Computed values

At the r2SCAN meta-GGA level, the 3d core orbital of silver in rhombohedral NiAg2O2 (R-3m, rhombohedral) (reference: silver, in space group 225) shows a BE relative to E_F of 367.50 eV, a ΔBE of -0.80 eV, an initial-state contribution to the binding energy shift of -1.00 eV and a screening correction to the initial-state core-level shift of 0.20 eV.
According to HSE06 hybrid DFT, the 4f7/2 core orbital of tantalum in rutile TaO2 has a BE relative to E_F of 23.76 eV.
At the r2SCAN meta-GGA level, the 2p core orbital of vanadium in TiAl3-type Pd3V (reference: vanadium, in space group 229) shows a BE relative to E_F of 511.91 eV, a ΔBE of -0.19 eV, an initial-state contribution to the binding energy shift of 0.82 eV and a screening correction to the initial-state core-level shift of -1.01 eV.
At the r2SCAN meta-GGA level, the 2p core orbital of copper in β′-ZnCu (reference: copper, in space group 225) shows a BE relative to E_F of 933.37 eV, a ΔBE of 0.67 eV, an initial-state contribution to the binding energy shift of 0.46 eV and a screening correction to the initial-state core-level shift of 0.20 eV.
According to r2SCAN meta-GGA, the 2p core orbital of scandium in orthorhombic Hf3ScN (Pmn2_1, orthorhombic) (reference: scandium, in space group 194) has a BE relative to E_F of 398.09 eV, a ΔBE of -0.21 eV, an initial-state contribution to the binding energy shift of -0.54 eV and a screening correction to the initial-state core-level shift of 0.33 eV.
According to r2SCAN meta-GGA, the 2p core orbital of silicon in tetragonal Pt12Si5 (I4/m, tetragonal) (reference: silicon, in space group 227) has a BE relative to E_F of 100.22 eV, a ΔBE of 1.43 eV, an initial-state contribution to the binding energy shift of 1.58 eV and a screening correction to the initial-state core-level shift of -0.15 eV.
At the r2SCAN meta-GGA level, the 1s core orbital of nitrogen in tetragonal MoTaN (P4/nmm, tetragonal) (reference: TiN, in space group 225) shows a BE relative to E_F of 397.92 eV, a ΔBE of 0.75 eV, an initial-state contribution to the binding energy shift of 0.59 eV and a screening correction to the initial-state core-level shift of 0.16 eV.
At the r2SCAN meta-GGA level, the 2p core orbital of copper in eta′-Sn5Cu6 (reference: copper, in space group 225) shows a BE relative to E_F of 933.45 eV, a ΔBE of 0.75 eV, an initial-state contribution to the binding energy shift of 0.66 eV and a screening correction to the initial-state core-level shift of 0.09 eV.
At the r2SCAN meta-GGA level, the 2p core orbital of aluminum in tetragonal Al2Cu2Ca (I4/mmm, tetragonal) (reference: aluminium, in space group 225) shows a BE relative to E_F of 71.82 eV, a ΔBE of -0.88 eV, an initial-state contribution to the binding energy shift of -0.85 eV and a screening correction to the initial-state core-level shift of -0.03 eV.
According to r2SCAN meta-GGA, the 2p core orbital of calcium in orthorhombic Ga3Rh2Ca (Cmcm, orthorhombic) (reference: calcium, in space group 225) has a BE relative to E_F of 345.75 eV, a ΔBE of -0.45 eV, an initial-state contribution to the binding energy shift of -0.81 eV and a screening correction to the initial-state core-level shift of 0.36 eV.
According to r2SCAN meta-GGA, the 2p core orbital of manganese in CuAu-I-type PdMn (reference: ferromagnetic MnP, in space group 62) has a BE relative to E_F of 639.56 eV, a ΔBE of 0.86 eV, an initial-state contribution to the binding energy shift of 0.29 eV and a screening correction to the initial-state core-level shift of 0.57 eV.
At the HSE06 hybrid DFT level, the 3d5/2 core orbital of zirconium in tetragonal FeZr2 (I4/mcm, tetragonal) shows a BE relative to E_F of 177.32 eV.
According to r2SCAN meta-GGA, the 3d core orbital of germanium in hexagonal Mn2Ge (P6_3/mmc, hexagonal) (reference: germanium, in space group 227) has a BE relative to E_F of 28.90 eV, a ΔBE of -0.46 eV, an initial-state contribution to the binding energy shift of -0.10 eV and a screening correction to the initial-state core-level shift of -0.36 eV.
According to r2SCAN meta-GGA, the 3d core orbital of arsenic in orthorhombic YAsSe (Pnma, orthorhombic) (reference: arsenic, in space group 166) has a BE relative to E_F of 40.76 eV, a ΔBE of -0.94 eV, an initial-state contribution to the binding energy shift of -0.98 eV and a screening correction to the initial-state core-level shift of 0.04 eV.